Simulation summary

According to DFT-r2SCAN, Ag1 Cr2 O12 S2 (P1̄, no. 2) has a net magnetic moment of 0.06 μB/atom.
At the DFT-r2SCAN level, As1 Hf1 Li1 Si1 (P4/nmm, no. 129) shows a lowest plasma frequency of any direction of 1.60 eV, a highest plasma frequency of any direction of 4.31 eV, a root-mean-square Fermi velocity of 7.38 10⁵ m/s, a resistivity times mean free path of 28.8 10⁻¹⁶ Ω m², a resistivity times mean free path, along the best axis of 21.1 10⁻¹⁶ Ω m² and a resistivity times mean free path, along the worst axis of 104.4 10⁻¹⁶ Ω m².
At the DFT-PBEsol level, rock-salt TiC (Fm-3m) shows a density of states within about 0.2 eV of the Fermi level of 0.150 states/eV per atom, a mean Fermi velocity of 5.629 10⁵ m/s, a Drude plasma energy (mean over directions) of 3.571 eV and a resistivity times mean free path, ρλ (mean over directions) of 23.83 10⁻¹⁶ Ω m².
At the GFN1-xTB (tight binding) level, Al1 B3 N4 (Imm2, no. 44) (at 6 GPa) (remark: doubtful) shows a hole mass (harmonic mean over directions) of 2.506 m_e.
At the optB86b-vdW level, Nb1 Se1 Ta1 (P4/nmm, no. 129) shows a density of 10.42 g/cm³, an energy above competing phases of -7 meV/atom and a states at Fermi level of 0.60 per eV per atom.
In experiments on NiI2 (R-3m), the cohesive energy is 2.48 eV per atom (heats of formation). In experiments on NiI2 (hexagonal, R-3m), the density is 5.834 g/cm³. At the r²SCAN+rVV10 level, NiI2 (Fd-3m) shows a density of 5.99 g/cm³, an energy above competing phases of -177 meV/atom and a cohesive energy of 2.94 eV/atom.
At the DFT-PBEsol level, LiZnP (F-43m) (at 4 GPa) shows a hole mass (harmonic mean over directions) of 0.226 m_e.
At the DFT-HSE06 level, K2 Pt1 Te2 (Immm, no. 71) shows a calculated band gap of 1.53 eV.
According to DFT-HSE06, Be2 Pd1 S3 (P4̄m2, no. 115) has a calculated least direct gap of 2.05 eV.
According to DFT-r2SCAN, Mn3 P2 (P4̄m2, no. 115) has a largest atomic moment of 4.14 μB, a magnetisation of 0.64 T and a lead of parallel spins over the best other order of -253.1 meV per magnetic atom.
According to DFT-HSE06, Sr5SnBr6 (C2/m) has a calculated band gap of 1.47 eV.
At the DFT-PBEsol level, Al1 In1 P2 (P4̄m2, no. 115) (uniaxial strain ∥ [110]: +0.8%) shows a volume of 22.8 Å³/atom.
At the G0W0 with the Bethe-Salpeter equation (from r²SCAN) level, SnTa2O6 (C2/c) shows a calculated optical gap by G0W0 and the Bethe-Salpeter equation of 3.41 eV, an energy of the lowest direct exciton by G0W0 and the Bethe-Salpeter equation of 3.44 eV and a calculated binding energy of the exciton that the optical gap counts of 0.30 eV.
According to PBE+D3(BJ), a freestanding sheet of Hf1 N1 P1 Pb1 (R3m, no. 160) (1L nanosheet) has a cleavage energy of 0.70 J/m2.
Measurements on unstrained BP (sphalerite, F-43m) find a Debye temperature of 980 K (approximate, low-temperature form). According to DFT-PBEsol, zinc-blende BP (F-43m) (+2% uniaxial strain along [111]) has a longitudinal speed of sound in a polycrystal of 11.21 km/s, a transverse speed of sound in a polycrystal of 7.345 km/s and an elastic Debye temperature of 1054 K.
At the DFT-r2SCAN level, Be3 F3 Li1 O2 (I4̄m2, no. 119) shows a density of 2.81 g/cm³, an energy above competing phases of 71 meV/atom and a cohesive energy of 5.50 eV/atom.